Task: estimate the r²SCAN result for Ag8 Sn3 [C2/m, monoclinic].
Answer: ρ(300 K) 15.2 uOhm cm

Q: What does r²SCAN give for Ba4Nb14O23 [Cmmm]?
A: The real permittivity ε′ at 633 nm is 6.3 and the imaginary part of the dielectric function at 633 nm is 11.

Q: What does r²SCAN give for the (100) surface of RuO2 [P42/mnm] (ending in O over Ru)?
A: The magnetic moment within the atomic spheres of the uppermost Ru atoms is 0.90 μB.

Q: What does MS-PBEl give for the Ag1 Ca1 Sr1(0 0 1) surface [C2/m, monoclinic] (film thickness 21.7 Å)?
A: The calculated Eg is 0.00 eV.

Q: What does r2SCAN with HSE06 band edges give for Mg replacing Ga in Ag2 Ga1 In1 O4 [P-3m1, trigonal] (Δμ from equilibrium with the host's decomposition products)?
A: The E_f(q = 0, EF = E_VBM) is 0.92 eV and the E_f(q = -1, EF = E_VBM) is 1.09 eV.

Task: estimate the r²SCAN result for the Ge2 Mg1 Ru2(1 0 0) surface [I4/mmm, tetragonal] (film thickness 8.4 Å).
Answer: γ_surf 1.78 J m-2

Task: estimate the PBEsol result for the vacancy-ordered double perovskite rubidium hexabromopalladate(1 1 0) surface [Fm-3m, cubic] (film thickness 10.9 Å).
Answer: γ_surf 0.11 J m-2

Task: estimate the r2SCAN+U result for Ba2 Ni1 O6 Sb1 [Fm-3m, cubic].
Answer: net magnetization 0.10 Bohr magnetons per atom

Task: estimate the r2SCAN+rVV10 result for CdGa4Sb4S [R3m].
Answer: Cd-projected mean phonon frequency 91 1/cm, Ga-projected mean phonon frequency 169 1/cm, Sb-projected mean phonon frequency 131 1/cm and S-projected mean phonon frequency 232 1/cm

Task: estimate the TM result for Hg2 Te3 Zn1 [Cmc2_1, orthorhombic] (remark: doubtful: it includes the strain energy of another functional's geometry).
Answer: formation energy per atom -0.15 eV/atom

Task: estimate the r2SCAN with hybrid band edges result for Mg0.2Sr0.8O on top of GaN (remark: a learned potential made the glass).
Answer: valence band discontinuity (barrier for holes) 0.226 eV

Q: What does r²SCAN give for Ag3 O7 P2 [Imma, orthorhombic]?
A: The stiffness matrix element C11 is 82.6 GPa, the stiffness matrix element C12 is 89.3 GPa, the stiffness matrix element C13 is 50.4 GPa, the stiffness matrix element C22 is 155 GPa, the stiffness matrix element C23 is 58.7 GPa and the stiffness matrix element C33 is 67.2 GPa.

Task: estimate the r²SCAN result for Cr replacing Si (site 1 of 2) in beta-diplatinum silicide (with 16.7% chromium) (remark: doubtful: it relaxed to a cell whose proportions differ from the given one's by over 8%).
Answer: D(E) averaged from about 0.4 eV below to about 0.4 eV above EF 0.407 states/eV per atom, spin polarisation in the vicinity of the Fermi level 35.04 %, net spin magnetisation per cell 3.13 μB and maximum site-projected spin moment 3.114 μB

Q: What does PBEsol give for BaSrMgMoO6 [F-43m] (at 15 GPa) (remark: without LO-TO splitting)?
A: The highest phonon wavenumber at q = 0 (without LO–TO splitting) is 884 1/cm.

Task: estimate the HSE06 result for Fe4 Ga1 Ti3 [P4/mmm, tetragonal].
Answer: calculated Eg 0.00 eV

Q: What does r2SCAN+D3(BJ) give for Pt1 S3 Se3 Sn2 [P3m1, trigonal] ((0001) biaxial strain, ε = +0.8%)?
A: The average volume per atom is 23.1 Å3/atom.

Task: estimate the r²SCAN result for TiNbNi2Si4 [P4mm].
Answer: modulus of the niobium nuclear quadrupole coupling e²Qq/h 25.1 MHz, highest-frequency Nb NQR line 4.18 MHz, main component Vzz of the EFG tensor at Ni -0.77 ×10²¹ V/m², Ni quadrupolar asymmetry parameter ηQ 0.25, modulus of the nickel nuclear quadrupole coupling e²Qq/h 3.01 MHz and highest-frequency Ni NQR line 1.52 MHz

Q: What does r2SCAN+SOC give for barium hexafluorohafnate (BaHfF6) [Cmme, orthorhombic]?
A: The magnitude of the valence-band spin splitting is 0.00 meV, the linear-in-k valence-band spin-splitting parameter is 0.00 eV Å, the spin splitting of the conduction band is 0.00 meV and the SOC-induced spin-splitting parameter α (conduction band) is 0.00 eV Å.

Q: What does r²SCAN give for F1 O6 Rb1 Te3 [R-3, rhombohedral]?
A: The mean net atomic charge of Rb from Bader analysis is 0.89 e, the mean net atomic charge of Te from Bader analysis is 2.43 e, the mean net atomic charge of O from Bader analysis is -1.23 e and the mean net atomic charge of F from Bader analysis is -0.80 e.

Q: What does r²SCAN give for Bi3 Zn3 Zr10 [P-62m, hexagonal]?
A: The Zr 4d electron count per atom (filled states) is 3.2, the normalized first moment of the occupied Zr 4d projected density of states about EF is -1.46 eV, the Zn 3d electron count per atom (filled states) is 9.9, the normalized first moment of the occupied Zn 3d projected density of states about EF is -6.80 eV, the Bi 6s electron count per atom (filled states) is 1.5 and the normalized first moment of the occupied Bi 6s projected density of states about EF is -11.89 eV.

Task: estimate the r2SCAN+rVV10 with HSE06 band edges result for the cubic HfRu(100)/tetragonal NiSi3P4(100) contact (remark: this method failed a lab check: a barrier's change between two metals on one substrate).
Answer: n-SBH 0.58 eV and p-SBH 0.33 eV

Q: What does r2SCAN+rVV10 give for Ag1 In1 S1 Te1 [Cc, monoclinic] (temperature: 300 K)?
A: The lattice thermal conductivity (κl) along [100] is 0.86 W/m·K, the b-direction phonon thermal conductivity kph is 0.76 W/m·K and the lattice thermal conductivity κl in the c direction is 1.1 W/m·K.

Q: What does r2SCAN+rVV10 give for As3 S6 Sc1 [P2_1, monoclinic]?
A: The net magnetization is 0.00 Bohr magnetons per atom.

Q: What does r²SCAN give for Cu1 In1 P1 Pd4 [P4/mmm, tetragonal]?
A: The formation energy per atom is -0.47 eV/atom.

Q: What does r²SCAN give for Al1 Mo2 N1 [P6_3/mmc, hexagonal] ((11-20) biaxial strain, ε = +1%)?
A: The D(E) averaged from about 0.2 eV below to about 0.2 eV above EF is 0.601 states/eV per atom, the energy difference ΔE with respect to the unstrained lattice is 2.092 meV/atom and the average in-plane stress (σxx + σyy)/2 (tensile > 0) is 3.325 GPa.

Q: What does r2SCAN+rVV10 give for C1 Gd2 I2 [P-3m1, trigonal]?
A: The net magnetization is 0.00 Bohr magnetons per atom.

Task: estimate the r²SCAN result for Bi5 O12 Ru2 [C2/m, monoclinic].
Answer: ⟨μ_spin(Ru)⟩ including induced moments 2.25 μB

Q: What does r2SCAN+U+rVV10 give for nickel sulphate (NiSO4) [P2_1/m, monoclinic]?
A: The main component Vzz of the EFG tensor at Ni is 2.22 ×10²¹ V/m², the Ni quadrupolar asymmetry parameter ηQ is 0.46, the modulus of the nickel nuclear quadrupole coupling e²Qq/h is 8.68 MHz, the highest-frequency Ni NQR line is 4.49 MHz, the main component Vzz of the EFG tensor at S is -2.84 ×10²¹ V/m² and the S quadrupolar asymmetry parameter ηQ is 0.88.

Task: estimate the r²SCAN result for Ba1 Rh12 Si6 [R-3m, rhombohedral].
Answer: real permittivity ε′ at 633 nm 1.2 and imaginary part of the dielectric function at 633 nm 18

Q: What does r²SCAN give for tantalum metal (Ta) [P-42_1m, tetragonal]?
A: The ε″ (interband, 0.5 eV) is 110, the ε″ (interband, 0.75 eV) is 95, the ε″ (interband, 1 eV) is 59, the ε″ (interband, 1.25 eV) is 44, the ε″ (interband, 1.5 eV) is 35 and the ε″ (interband, 2 eV) is 29.

Q: What does r²SCAN give for F6 Hf1 Sn1 [Fm-3m, cubic]?
A: The Hf 5d electron count per atom (filled states) is 1.4, the VBM-referenced center of mass of the occupied Hf 5d partial DOS is -4.75 eV, the Sn 5s electron count per atom (filled states) is 1.9, the VBM-referenced center of mass of the occupied Sn 5s partial DOS is -2.78 eV, the Sn 5p electron count per atom (filled states) is 0.6 and the VBM-referenced center of mass of the occupied Sn 5p partial DOS is -4.97 eV.

Q: What does PBEsol give for Co2 Fe1 Ru1 Sc2 Zr2 [I4mm, tetragonal] ((001) biaxial strain, ε = -1.2%)?
A: The lowest zone-center optical phonon frequency (negative if imaginary) is 123.1 1/cm.